Computed values

Formula, Symmetry, Functional, Result
Au₂CuSc₃Zn₃, #189, r2SCAN, interband ε_2 at 0.5 eV 68; interband ε_2 at 0.75 eV 45; interband ε_2 at 1 eV 33; interband ε_2 at 1.25 eV 20; interband ε_2 at 1.5 eV 22; interband ε_2 at 2 eV 19
Al₂Co, #141, PBEsol, calculated energy gap 0.00 eV